{"formula": "orthorhombic RbTi2N3", "sg": "No. 36", "xc": "r2SCANh", "magnetic moment [μB/formula unit]": 0.00}
{"formula": "tetragonal Hf4CoAg", "sg": "No. 123", "xc": "WC", "remark": "other calculations of this phase find no net moment", "magnetic moment [μB/formula unit]": 0.52}
{"formula": "monoclinic Mg16Cr7AsN24", "sg": "No. 6", "xc": "r²SCAN", "remark": "the magnetic order is undecided", "magnetic moment [μB/formula unit]": 7.00}
{"formula": "trigonal Cu5Pb2Sn4", "sg": "No. 164", "xc": "r2SCAN+rVV10", "magnetic moment [μB/formula unit]": 0.00}
{"formula": "monoclinic Ni3SeO6", "sg": "No. 14", "xc": "PBE+U", "remark": "another spin order may be lower", "magnetic moment [μB/formula unit]": 2.0}
{"formula": "NaAg2SbCl6", "sg": "R-3", "xc": "r2SCAN+rVV10", "magnetic moment [μB/formula unit]": 0.00}
{"formula": "MnRhZrO5", "sg": "Pbam", "xc": "r2SCAN+U", "magnetic moment [μB/formula unit]": 4.0}
{"formula": "Rb2MgSe2", "sg": "Ibam", "xc": "r2SCAN+rVV10", "magnetic moment [μB/formula unit]": 0.00}
{"formula": "triclinic Ag7F5", "sg": "No. 2", "xc": "HSE06", "magnetic moment [μB/formula unit]": 0.00}
{"formula": "cubic MnIrNiIn", "sg": "No. 216", "xc": "revPBE", "remark": "another spin order may be lower", "magnetic moment [μB/formula unit]": 4.50}
{"formula": "M-type LuTaO4", "sg": "No. 15", "xc": "r2SCANh", "magnetic moment [μB/formula unit]": 0.00}
{"formula": "Mn2W3O8", "sg": "P63mc", "xc": "r2SCAN+U", "magnetic moment [μB/formula unit]": 0.00}
{"formula": "ZrS3", "sg": "P21/m", "xc": "HSEsol", "magnetic moment [μB/formula unit]": 0.00}
{"formula": "monoclinic Li2SO4·H2O", "sg": "No. 4", "xc": "r²SCAN", "magnetic moment [μB/formula unit]": 0.00}
{"formula": "cubic Ba2GdReO6", "sg": "No. 225", "xc": "PBE+U", "magnetic moment [μB/formula unit]": 8.99}
{"formula": "monoclinic V3As2", "sg": "No. 12", "xc": "r²SCAN", "magnetic moment [μB/formula unit]": 0.00}
{"formula": "MnRh4Ga3", "sg": "Im-3m", "xc": "GGA-PBE", "magnetic moment [μB/formula unit]": 0.00}
{"formula": "Mg2O(OH)2", "sg": "P-3m1", "xc": "r2SCAN+rVV10", "magnetic moment [μB/formula unit]": 0.00}
{"formula": "monoclinic Ba6O5", "sg": "No. 12", "xc": "r²SCAN", "remark": "the magnetic order is undecided", "magnetic moment [μB/formula unit]": 1.0}
{"formula": "δ-AlO(OH)", "sg": "No. 31", "xc": "HSE06", "magnetic moment [μB/formula unit]": 0.00}
{"formula": "LiCaP", "sg": "P4/nmm", "xc": "r2SCAN+rVV10", "magnetic moment [μB/formula unit]": 0.00}
{"formula": "tetragonal VWFe", "sg": "No. 129", "xc": "LAK", "remark": "doubtful", "magnetic moment [μB/formula unit]": 1.59}
{"formula": "CaGe3Se4", "sg": "R3", "xc": "HSE06", "magnetic moment [μB/formula unit]": 0.00}
{"formula": "trigonal MnFePt", "sg": "No. 156", "xc": "r²SCAN", "remark": "not the ground state", "magnetic moment [μB/formula unit]": 6.84}
{"formula": "Co3AlS4", "sg": "I-42m", "xc": "BLYP", "remark": "another spin order may be lower", "magnetic moment [μB/formula unit]": 6.62}
{"formula": "VPbO2", "sg": "R-3m", "xc": "WC", "remark": "another spin order may be lower", "magnetic moment [μB/formula unit]": 1.79}
{"formula": "Li3Fe3Te2O12", "sg": "P2", "xc": "r²SCAN", "magnetic moment [μB/formula unit]": 0.00}
{"formula": "D03 FeCo3", "xc": "r²SCAN", "magnetic moment [μB/formula unit]": 8.57}
{"formula": "monoclinic BaNb2O6", "sg": "No. 14", "xc": "GGA-PBE", "magnetic moment [μB/formula unit]": 0.00}
{"formula": "tetragonal BeAl2SiN4", "sg": "No. 121", "xc": "r²SCAN", "magnetic moment [μB/formula unit]": 0.00}
{"formula": "Pm16MoSe7O48", "sg": "P-1", "xc": "r²SCAN", "remark": "4f moments left out", "magnetic moment [μB/formula unit]": 0.00}
{"formula": "Zr36Au16C18PS", "sg": "Pm", "xc": "r²SCAN", "magnetic moment [μB/formula unit]": 0.00}